DFT results

Y3PdGa12 (No. 123) by DFT (r2SCAN) → nearest-neighbour spacing d(Ga–Ga) 2.74 Å, nearest-neighbour Pd–Ga distance 2.74 Å, nearest-neighbour Y–Ga distance 2.96 Å
Bi12SnO20 (No. 197), -1.2% strain applied along the [111] axis by MACE-MPA-0 (machine-learned potential) → energy relative to the unstrained structure 0.439 meV atom⁻¹, uniaxial stress (tension positive) -0.695 GPa
AuSb7Te16F48 (No. 1) by r2SCAN+rVV10 → volume per atom 17.8 Å³/atom
K4CdP2 (No. 166) by r2SCAN+rVV10 → potassium phonon band centre 102 cm-1, cadmium phonon band centre 96 cm-1, phosphorus phonon band centre 191 cm-1
In2AsP (I-42d) by r2SCAN+rVV10 → bulk/shear modulus ratio 2.09, vl 4.53 km s⁻¹, sound velocity vT (shear mode) 2.45 km s⁻¹, mean sound speed 2.73 km s⁻¹, TD 272 K, theoretical minimum κL 0.59 W/m-K
CaSeO3 (P21/c), +0.75% biaxial strain in the (010) plane by hybrid DFT (HSE06) → theoretical band gap 5.78 eV
Sc3Zn2In4 (No. 12) by DFT (r2SCAN) → PDOS(EF) of scandium 3d orbitals per eV per atom of Sc 0.96, PDOS(EF) of zinc 3d orbitals per eV per atom of Zn 0.011, PDOS(EF) of indium 5s orbitals per eV per atom of In 0.014, PDOS(EF) of indium 5p orbitals per eV per atom of In 0.24
Ag14InBi (P4/mmm) by DFT (r2SCAN) → per-atom electron population of the occupied Bi(6s) states 1.9, DOS-weighted average of E − EF over occupied Bi 6s states -11.15 eV, per-atom electron population of the occupied Bi(6p) states 3.7, DOS-weighted average of E − EF over occupied Bi 6p states -3.59 eV
C7H5Cl2NS (No. 14) by r2SCAN+rVV10 → E_above_hull 305 meV atom⁻¹, cohesive energy per atom 4.80 eV/atom, crystal density 1.67 g/cc
Ba3Ag4Sn2 (C2/m) by DFT (r2SCAN) → ρλ along the worst axis 190 ×10⁻¹⁶ Ω m²
C7H6N4Te (No. 2) by r2SCAN+D4 → formation energy per atom 0.13 eV/atom
CaYbPBr (No. 160) by r2SCAN+rVV10 → plasma frequency 0.88 eV, rms Fermi velocity ⟨v_F²⟩^(1/2) 1.54 ×10⁵ m/s, product of electrical resistivity ρ and carrier mean free path λ 176 ×10⁻¹⁶ Ω m², smallest intraband plasma frequency 0.79 eV, maximum plasma energy ħω_p 0.92 eV, resistivity × MFP along the best axis 157 ×10⁻¹⁶ Ω m²
Fr3H2Br (No. 164) by r2SCAN+rVV10 shifted to the HSE06 gap → ordinary-ray index of refraction at a wavelength of 589 nm 1.79, refractive index n in the crystallographic c direction at λ = 589 nm 1.80
SrCaAs2 (No. 189), at a temperature of 600 K by r2SCAN+rVV10 → frequency ω at which the normalized cumulative κL reaches 50% 47 cm-1, frequency ω at which the normalized cumulative κL reaches 90% 97 cm-1
stannous fluoroborate (No. 12) by r2SCAN+rVV10 → shear modulus 13.0 GPa, elastic modulus 35.5 GPa, ν 0.37, crystal density 3.80 g/cc, incompressibility K 41.8 GPa, AU 6.9
ScV2O6 (No. 8) by r2SCAN+U with the gap of HSE06, with independent particles → optical constant k of the film at 248 nm 1.02, 248 nm refractive index (RI) of the film 2.93
L12 Pt3Zn (110), terminated by half a plane of PtZn over 2 Pt by DFT (r2SCAN) → workfunction 5.12 eV
C6H6BFO2 (No. 14) by HSE06+D3 → theoretical direct gap Eg,dir 5.001 eV
In3GaSb4 (No. 215), Cl interstitial by r2SCAN+rVV10, against HSE06's band edges → donor level below the CBM 0.12 eV, acceptor transition level relative to the valence band maximum 0.28 eV, deepest defect level measured from the nearest band edge 0.12 eV
ScSiSe3 (R-3), at 600 K by r2SCAN+rVV10 → frequency ω at which the normalized cumulative κL reaches 50% 49 cm-1, frequency ω at which the normalized cumulative κL reaches 90% 97 cm-1
(NH4)2SrFe(CN)6·2H2O (C2/c) by r2SCAN+rVV10 shifted to the HSE06 gap → index of refraction at 589 nm along a principal axis tilted 44° from a 1.69, 589 nm refractive index for polarization 28° off the c-axis 1.71, b-axis refractive index at 589 nm 1.73
Co3RhGa4 (No. 47) by DFT (r2SCAN) → per-atom electron population of the occupied Co(3d) states 8.0, DOS-weighted average of E − EF over occupied Co 3d states -1.82 eV, per-atom electron population of the occupied Rh(4d) states 8.4, DOS-weighted average of E − EF over occupied Rh 4d states -3.24 eV, per-atom electron population of the occupied Ga(4s) states 1.0, DOS-weighted average of E − EF over occupied Ga 4s states -7.89 eV
TbTmO2(OH)2 (No. 6) by DFT (r2SCAN) → electron DOS effective mass 0.47 m0, electron effective density of states (Nc) at 300 K 8.1e+18 per cm³, ΔE to next CB 0.58 eV, mh* 1.6 m0, hole density-of-states effective mass 2.3 m0, effective density of states at the valence band edge at 300 K 9e+19 per cm³
ZrTi2Pd9 (No. 123) by DFT (r2SCAN) → elastic tensor component C11 281 GPa, elastic tensor component C12 149 GPa, elastic tensor component C13 151 GPa, elastic tensor component C33 280 GPa, elastic tensor component C44 111 GPa, elastic tensor component C66 111 GPa